Computed values

orthorhombic ScPdZn (space group Cmcm, no. 63) by r2SCAN => volume of the unit cell (Z = 4) 204.7 Å³
orthorhombic Ti2FeSn3 (space group Cmmm, no. 65) by SevenNet-0 (machine-learned potential) (remark: not the ground state) => unit-cell volume 251.0 Å³, number of atoms in the cell 12
monoclinic NiSnO2(OH)2 (space group P2_1, no. 4) by r2SCAN+rVV10 => unit cell volume (Z = 2) 138.9 Å³
rhombohedral Y2Ti2Co15 (space group R-3m, no. 166) by r2SCAN => unit cell volume (hexagonal axes, Z = 3) 742.7 Å³
orthorhombic VPd5 (space group Cmmm, no. 65) by r2SCAN => volume of the conventional unit cell 176.5 Å³, number of atoms in the cell 12, volume per atom 14.71 Å³
zincblende BePo (space group F-43m, no. 216) by r2SCAN+rVV10 => conventional cell volume 199.9 Å³, number of atoms in the cell 8
orthorhombic Ba8Cu5AuZn2 (space group Fmm2, no. 42) by r2SCAN (remark: doubtful: it relaxed to a cell whose proportions differ from the given one's by over 8%) => volume of the conventional unit cell (64 atoms) 2223 Å³
orthorhombic Fe3Ir5 (space group Cmmm, no. 65) by r2SCAN => unit cell volume (Z = 2) 217.3 Å³
monoclinic ordered Zr3Si0.5Ge0.5O8 (space group C2, no. 5) by MACE-MPA-0 (machine-learned potential) => unit cell volume 542.3 Å³, number of atoms in the cell 48
cubic SiH2F2 (space group P-43m, no. 215) by rev-vdW-DF2 => volume of the unit cell (10 atoms) 162.2 Å³
YTiO3 (space group Pm-3m) by PBEsol => unit cell volume 56.70 Å³, number of formula units Z 1
PdNiSn (space group P4/nmm) by PBEsol => volume of the unit cell (Z = 2) 93.80 Å³